First-principles data

Crystal & Space group & Case & Method & Volume [A^3/atom] \\
\hline
CoPt3Al12 & P4/mmm & biaxial ε∥ = -2.25%, (001) plane & PET-MAD-S 1.6 (machine-learned potential) & 13.9 \\
Cs2KNiF6 & Fm-3m & - & r2SCAN & 17.7 \\
Mg3Rh2Sb4 & P3m1 & - & r²SCAN+rVV10 & 21.9 \\
HoGeSi & Cmcm & - & r2SCAN & 20.4 \\